crystal; space group; measured; functional; bulk modulus [GPa]
EuAl2Si2; P-3m1; -; r2SCAN meta-GGA; 65
Hf2SnC MAX phase; P63/mmc; bulk modulus 169 GPa (MAX phase); r2SCAN, Reuss's bound at 300 K; 142
Ca2PtRhO6; P21/c; -; r2SCAN meta-GGA; 182
LaAg6Al6; Immm; -; r2SCAN meta-GGA; 95
LaRhAl4Si2; P4/mmm; -; r2SCAN meta-GGA; 106
Mo4Cr3; I4/mmm; -; DFT (PBEsol); 274
AgAlSiTeSe3; P1; -; DFT (PBEsol); 37
Sr6Y3Cu8FeO22; P2/m; -; r2SCAN+U; 141
Zr3Zn3N; Fd-3m; -; r2SCAN meta-GGA; 139
V3Ni; Pm-3n; -; r2SCAN meta-GGA; 202
AgHfO(PO4); C2/c; -; r2SCAN meta-GGA; 102
Ca3Rh3Zn; Cmcm; -; r2SCAN meta-GGA; 70
Sc2NiPd; P4/mmm; -; r2SCAN meta-GGA; 119
MnAl2S2Se2; P1; -; SevenNet-l3i5 (machine-learned potential); 38
ScCoNiGa; F-43m; -; r2SCAN meta-GGA; 137
NbMo2AlC2; P63/mmc; -; SevenNet-0 (machine-learned potential); 187
Sn5Te6; C2/m; -; r2SCAN+rVV10; 38
ZrPd2Be3; P6/mmm; -; r2SCAN+rVV10; 161
Sc3Ni2In4; P-6; -; r2SCAN meta-GGA; 92
Na3B4C4; P-6m2; -; r2SCAN meta-GGA; 130
Al2GeTe; I-42d; -; r2SCAN+rVV10; 57
BeZnGe2As4; I-4; -; PET-OMat-S (machine-learned potential); 63
CsRbLaPd5As2; Cmcm; -; r2SCAN meta-GGA; 36
C28H10F8Te4; P21/c; -; rVV10; 16
aluminum oxyfluoride (AlOF); Pnma; -; r2SCAN meta-GGA; 104
sodium bismuth titanate (NaBiTi2O6); C2/m; -; HSE06 hybrid DFT; 76
Y3Si5; P-62c; -; r2SCAN meta-GGA; 88
Y17Zr20N40; R-3m; -; DFT (PBEsol); 207
CrRh4Al3; Pmmm; -; r2SCAN meta-GGA; 208
FePd2Ga7; I4/mmm; -; r2SCAN meta-GGA; 98
TiPt9Cu2; P4/mmm; -; r2SCAN meta-GGA; 247
Mg2La2Ag3AuIn2; C2; -; SevenNet-0 (machine-learned potential); 57